| crystal | symmetry | method | result |
|---|---|---|---|
| CoNSe | C2/m | r2SCAN+rVV10 | shortest N–N distance 1.09 Å; closest Co–Se contact distance 2.34 Å |
| CaLa2GeN | P4/mmm | r²SCAN | closest Ca–N contact distance 2.41 Å; closest La–N contact distance 2.51 Å; closest La–Ge contact distance 3.48 Å |
| BiFeVO5 | P-1 | r2SCAN+U | closest V–O contact distance 1.67 Å; closest Fe–O contact distance 2.03 Å; closest Bi–O contact distance 2.11 Å |
| MgCu5Au7 | Imm2 | r²SCAN | shortest Cu–Cu distance 2.52 Å; closest Cu–Au contact distance 2.59 Å; closest Mg–Au contact distance 2.91 Å |
| Ca2PtAuAl4 | Amm2 | r²SCAN | closest Pt–Al contact distance 2.54 Å; closest Au–Al contact distance 2.61 Å; closest Ca–Pt contact distance 2.91 Å; closest Ca–Au contact distance 2.94 Å |
| Ca4PdGe | C2/c | r²SCAN | closest Ca–Pd contact distance 2.92 Å; closest Ca–Ge contact distance 3.04 Å |
| SrCuP2 | Fmm2 | r²SCAN | shortest P–P distance 2.19 Å; closest Cu–P contact distance 2.35 Å; closest Sr–P contact distance 3.08 Å |
| Mg6NiAu5 | Cmmm | r²SCAN | closest Mg–Au contact distance 2.73 Å; closest Mg–Ni contact distance 2.73 Å |
| Ca2Ti2O5Br2 | I4/mmm | r2SCAN+rVV10 | closest Ti–O contact distance 1.79 Å; closest Ca–O contact distance 2.34 Å; closest Ca–Br contact distance 3.00 Å |
| Cu3Mn(PO4)4 | Pm | r2SCAN+U | closest P–O contact distance 1.50 Å; closest Cu–O contact distance 1.86 Å; closest Mn–O contact distance 1.87 Å |
| TiTaZn2 | P4mm | r²SCAN | shortest Zn–Zn distance 2.63 Å; closest Ti–Zn contact distance 2.80 Å; shortest Ta–Ta distance 2.81 Å |
| Mg4TaNb3N8 | R-3m | r²SCAN | closest Ta–N contact distance 2.15 Å; closest Nb–N contact distance 2.17 Å; closest Mg–N contact distance 2.20 Å |